compound & space group & system & theory & result \\
\hline
BaGd2O4 & Pnma & (001) surface, ending in O over O and Ba & r²SCAN & outer atoms move out from slab middle (O) -0.27 Å \\
CaFe₃O(PO₄)₃ & No. 11 & - & r²SCAN+U and HSE06 & highest polar longitudinal frequency 1244 cm-1 \\
HfZrMnRh & No. 99 & (100) slab, terminated by half a plane of HfZr over MnRh & r²SCAN & tensile surface stress averaged over directions 1.5 N/m \\
BaRhSi₃ & No. 107 & - & HSE06 & lowest optical phonon at the zone centre (negative if imaginary) 137.1 cm⁻¹ \\
SrMg₂Ti₂O₇ & No. 44 & - & GW (G₀W₀@PBE) & computed band gap 4.08 eV \\
LaPdCuIn & No. 160 & - & r²SCAN & states at the Fermi level per eV per atom of its element (La 5d) 1.26; states at the Fermi level per eV per atom of its element (La 4f) 0.096; states at the Fermi level per eV per atom of its element (Pd 4d) 0.30; states at the Fermi level per eV per atom of its element (Cu 3d) 0.18; states at the Fermi level per eV per atom of its element (In 5s) 0.033; states at the Fermi level per eV per atom of its element (In 5p) 0.98 \\
tin(101)/Hf₃Al₃C₅(0001) & - & - & r²SCAN+rVV10 & work of separation 2.22 J/m²; shortest distance across 2.72 Å; contact potential 1.16 eV \\
Y₂NiSn₃ & No. 8 & - & r²SCAN & interband ε2 (0.5 eV) 79; interband ε2 (0.75 eV) 49; interband ε2 (1 eV) 36; interband ε2 (1.25 eV) 28; interband ε2 (1.5 eV) 27; interband ε2 (2 eV) 22 \\
Sc₃ZrGe₂C₂ & No. 156 & - & r²SCAN & unscreened plasma energy of free electrons 4.31 eV; least unscreened plasma energy over polarisations 0.79 eV; lowest plasmon 17.25 eV; interband onset 0.33 eV; sunlight absorbed by an opaque piece 47 %; daylight through a 10 nm film 26 % \\
Nd₂GeS & No. 15 & - & r²SCAN & bulk modulus 72 GPa \\
Y₂AgAu₃Al₄ & No. 115 & - & r²SCAN & formation energy -0.70 eV/atom \\
Ca₂ScGaS₅ & No. 36 & electrons in the conduction band & r²SCAN + spin-orbit coupling & Seebeck coefficient at 900 K (doping 1e+18 per cm³) -608 μV/K; Seebeck coefficient at 900 K (doping 1e+19 per cm³) -410 μV/K; Seebeck coefficient at 900 K (doping 1e+20 per cm³) -218 μV/K; Seebeck coefficient at 900 K (doping 1e+21 per cm³) -66 μV/K \\